Compound	Symmetry	Functional	Result
GaAlAsSb	R3m	DFT-LDA	cell volume V (hexagonal axes) 303.0 Å³; number of formula units Z 3
Sr3ThAl8	Pmma	DFT (r2SCAN)	cell volume V 587.8 Å³; number of atoms in the cell 24; volume per atom 24.49 Å³
MoPd4	I4/m	DFT (r2SCAN)	cell volume V (10 atoms) 148.7 Å³
HfAc2P2N6	R-3m, #166	DFT (r2SCAN)	cell volume V (hexagonal axes, 33 atoms) 461.3 Å³
BeCdSi2Se6	C222, #21	r2SCAN+rVV10	cell volume V (Z = 2) 471.8 Å³
ReTiHf2	Fm-3m, #225	r2SCAN+rVV10	cell volume V 292.2 Å³; number of formula units Z 4; volume per atom 18.26 Å³
c-indium sesquioxide	-	DFT (r2SCAN)	cell volume V 1048 Å³; number of atoms in the cell 80; volume per atom 13.10 Å³
OsRb2As2	Ibam, #72	DFT (r2SCAN)	cell volume V (20 atoms) 638.4 Å³; volume per atom 31.92 Å³
Al4AgCoRh2	R-3m, #166	DFT (r2SCAN)	cell volume V (hexagonal axes) 323.2 Å³; number of formula units Z 3
NiMo	Pmma, #51	DFT (PBEsol)	cell volume V 50.78 Å³; number of formula units Z 2; volume per atom 12.70 Å³
GaHg2CuTe4	I-4, #82	r2SCAN+D3(BJ)-ATM	cell volume V (Z = 2) 490.6 Å³
CdAgF3	R3c, #161	DFT (r2SCAN)	cell volume V (hexagonal axes) 450.3 Å³; number of formula units Z 6
Hg4PbS2Se3	Imm2, #44	DFT (r2SCAN)	cell volume V (Z = 2) 599.9 Å³
WHf3N6	R3, #146	DFT (r2SCAN)	cell volume V (hexagonal axes) 365.7 Å³; number of formula units Z 3
L12 PtFe3	-	MACE-MPA-0 (machine-learned potential)	cell volume V 52.34 Å³; number of formula units Z 1
MgTeO4	P2/c, #13	DFT (r2SCAN)	cell volume V (12 atoms) 132.1 Å³; volume per atom 11.01 Å³